orthorhombic MnV2O5 (space group Cmcm, orthorhombic) by HSE06 => volume of the unit cell 421.4 Å³, number of formula units Z 4